| Formula | Symmetry | Theory | Remark | Result |
|---|---|---|---|---|
| LaNiPdGa2 | P4/nmm | r²SCAN | - | unit cell volume 183.1 Å³; number of atoms in the cell 10; volume per atom 18.31 Å³ |
| lanthanum monotelluride | P6₃mc | PET-MAD-S 1.6 (machine-learned potential) | - | volume of the conventional unit cell (Z = 2) 183.3 Å³ |
| AlInTe₂ | I222 | MS0 | - | cell volume 480.3 Å³; number of atoms in the cell 16; volume per atom 30.02 Å³ |
| USn | Pm3̄m | OFR2 | - | cell volume 51.34 Å³; number of formula units Z 1 |
| Ta₂Co | I4/mcm | EAM (force field) | - | unit cell volume (12 atoms) 188.8 Å³; volume per atom 15.73 Å³ |
| HfNbSe₄ | P2/m | HSE06+D3(BJ) | - | volume of the conventional unit cell (6 atoms) 129.2 Å³ |
| NaAlSe₂ | C2/c | PBEsol | - | unit cell volume (16 atoms) 384.7 Å³ |
| TaW₂S₄Se₂ | P3m1 | rev-vdW-DF2 | - | unit cell volume (9 atoms) 178.3 Å³; volume per atom 19.81 Å³ |
| CsCd₄As₃ | P4/mmm | HSE06 | - | unit-cell volume (8 atoms) 227.4 Å³ |
| TiGeTe₄ | Cmc2₁ | r²SCAN+D4 | - | cell volume (24 atoms) 687.4 Å³; volume per atom 28.64 Å³ |
| SiGe | P3m1 | GFN1-xTB (tight binding) | - | unit cell volume 184.6 Å³; number of formula units Z 4; volume per atom 23.07 Å³ |
| SrAgAs | P6̄m2 | r²SCAN | - | conventional cell volume 76.00 Å³; number of atoms in the cell 3 |
| Ba₃SrS₂H₄ | Cm | r²SCAN-L | - | volume of the unit cell (20 atoms) 485.8 Å³ |
| anatase titanium dioxide | - | optB88-vdW | - | unit cell volume (Z = 4) 138.9 Å³ |
| MnGaAl | Amm2 | r²SCAN | - | unit cell volume (12 atoms) 195.2 Å³ |
| Ca₂MgNBi | P4/mmm | MS1 | - | unit cell volume (Z = 1) 108.4 Å³ |
| HfSiC₂ | R3m | PBE | - | conventional cell volume (hexagonal axes, Z = 3) 160.5 Å³; volume per atom 13.38 Å³ |
| Hf(TeO₃)₂ | P3̄ | PBE | - | cell volume V 195.7 Å³; number of atoms in the cell 9 |
| MoHgInF₆ | P312 | r²SCAN | doubtful: two programs disagree under PBEsol | unit-cell volume (9 atoms) 187.4 Å³ |
| Cu₂La₂O₂SSe | P4mm | SevenNet-l3i5+D3(BJ) (machine-learned potential) | - | cell volume V 135.6 Å³; number of formula units Z 1 |
| CoPd7 | Fm-3m | PET-OMat-S (machine-learned potential) | - | unit cell volume 476.3 Å³; number of atoms in the cell 32; volume per atom 14.88 Å³ |
| TiPt₂Al | P4/mmm | PBEsol | - | cell volume V 58.26 Å³; number of atoms in the cell 4 |
| CoRh3Cu4Al8 | Imm2 | PBEsol | - | cell volume 412.6 Å³; number of formula units Z 2 |
| ScZr₈ | P6/mmm | PBEsol | - | volume of the conventional unit cell 199.6 Å³; number of formula units Z 1 |
| hexagonal close-packed palladium | - | PBE | - | unit cell volume 30.78 Å³; number of atoms in the cell 2 |
| C₄H₆I₂N₂Zn | Cmcm | LDA | - | unit cell volume (Z = 4) 932.5 Å³ |
| InAl₅P₆ | R3 | PBEsol+D3(BJ) | - | unit-cell volume (hexagonal axes, 36 atoms) 742.4 Å³ |
| Sr2HfTiO6 | P4/mmm | PET-MAD-S 1.6+D3(BJ) (machine-learned potential) | - | volume of the unit cell 128.2 Å³; number of formula units Z 1 |
| NaLi₂Bi₃S₆ | C2/m | MACE-MPA-0 (machine-learned potential) | - | cell volume (24 atoms) 545.8 Å³ |
| BaHfAs₂O₈ | C2/m | r²SCAN | - | volume of the conventional unit cell (24 atoms) 381.3 Å³; volume per atom 15.89 Å³ |
| La₂PtSe | R3̄m | r²SCAN | - | unit cell volume (hexagonal axes) 343.9 Å³; number of atoms in the cell 12 |
| Sc₃FeAl₃Ge₂ | P6̄2m | r²SCAN | - | unit cell volume (Z = 1) 153.0 Å³ |